[PET-OMat, quasi-harmonic to first order (on a structure that the potential relaxed and DFT didn't)] Nb4SnB2S in P-6m2: mean linear thermal expansivity at 300 K calculated with a machine-learned force field (MLFF) = 6.4 ppm/K, average coefficient of linear thermal expansion between 300 and 1000 K from a machine-learned interatomic potential = 7.1 ppm/K, mean Grüneisen constant at 300 K using a machine-learned force field = 1.38, MLIP-predicted coefficient of thermal expansion α_a at 300 K = 6.0 ppm/K, b-axis CTE at 300 K (ML potential) = 6.0 ppm/K, linear thermal expansion coefficient α_c at 300 K calculated with a machine learning interatomic potential = 7.4 ppm/K